Task: estimate the GGA-PBEsol result for Cr4WNb5 (space group P4/mmm).
Answer: unit cell volume (10 atoms) 148.2 Å³

Q: What does r²SCAN give for In2PBi (space group I-42d)?
A: The unit-cell volume (16 atoms) is 502.7 Å³.

Task: estimate the r2SCAN+rVV10 result for Fr2LiBiI6 (space group Fm-3m).
Answer: volume of the conventional unit cell 1723 Å³, number of formula units Z 4 and volume per atom 43.07 Å³

Q: What does r2SCAN+rVV10 give for Pb3Hg2S5 (space group R3m)?
A: The unit cell volume (hexagonal axes, 30 atoms) is 796.0 Å³.

Task: estimate the r2SCAN+U+rVV10 result for TiMnRbO4 (space group P2_1/m).
Answer: volume of the unit cell (14 atoms) 191.7 Å³

Q: What does MACE-MPA-0 (machine-learned potential) give for SnIr2Mn (space group Fm-3m)?
A: The cell volume V (Z = 4) is 251.6 Å³.

Q: What does HSE06+D3(BJ) give for MoTiS2Te2 (space group P3m1)?
A: The unit-cell volume (6 atoms) is 123.0 Å³.

Q: What does r²SCAN give for FeScGaAlN4 (space group Cm)?
A: The unit cell volume (Z = 20) is 1768 Å³.

Task: estimate the GGA-PBEsol result for Fe2SrO6 (space group P-31m) (remark: not the ground state).
Answer: conventional cell volume (9 atoms) 109.7 Å³

Q: What does GGA-PBE give for MgGaScO4 (space group R3m)?
A: The unit cell volume (hexagonal axes) is 245.9 Å³, the number of atoms in the cell is 21 and the volume per atom is 11.71 Å³.

Q: What does GGA-PBEsol give for Zn4SnSe5 (space group I4/mmm)?
A: The cell volume is 399.1 Å³ and the number of atoms in the cell is 20.

Q: What does r²SCAN give for CaGaSn (space group Pnma)?
A: The volume of the conventional unit cell (Z = 4) is 299.2 Å³ and the volume per atom is 24.93 Å³.

Q: What does PBE0 give for double perovskite EuBa2SbO6?
A: The unit cell volume (40 atoms) is 611.6 Å³.

Task: estimate the GGA-PBEsol result for Zn2Mg2Se3Te (space group P3m1).
Answer: unit cell volume 205.5 Å³, number of formula units Z 1 and volume per atom 25.68 Å³

Q: What does rev-vdW-DF2 give for Sn2VTiS8 (space group P2/m)?
A: The conventional cell volume is 246.8 Å³ and the number of atoms in the cell is 12.

Task: estimate the GGA-PBEsol result for cubic SRO.
Answer: cell volume 59.62 Å³, number of atoms in the cell 5 and volume per atom 11.92 Å³

Task: estimate the GGA-PBEsol result for CoFeSc6 (space group Amm2).
Answer: unit cell volume 309.9 Å³ and number of atoms in the cell 16

Q: What does PET-OMat-S (machine-learned potential) give for CaF2 (calcium fluoride) (space group Fm-3m)?
A: The unit cell volume (Z = 4) is 167.9 Å³ and the volume per atom is 13.99 Å³.

Q: What does GGA-PBEsol give for In4SrBaP4 (space group P2/m)?
A: The cell volume V (10 atoms) is 265.5 Å³.

Q: What does r2SCAN+U+rVV10 give for VHfCl6 (space group P-31c)?
A: The conventional cell volume (Z = 2) is 391.7 Å³.

Q: What does GGA-PBE give for Al6Ga2Cu4Zr (space group Immm)?
A: The unit cell volume is 388.7 Å³ and the number of formula units Z is 2.

Task: estimate the HSE06+D3 result for Hf3S2Se2Te2 (space group C2).
Answer: unit-cell volume 486.1 Å³ and number of formula units Z 2

Q: What does TM give for Ga2NiRhLa (space group I-4m2)?
A: The unit cell volume (Z = 2) is 178.6 Å³ and the volume per atom is 17.86 Å³.

Q: What does r2SCAN+rVV10 give for C2N2Te3 (space group Pnma)?
A: The unit cell volume (28 atoms) is 706.6 Å³.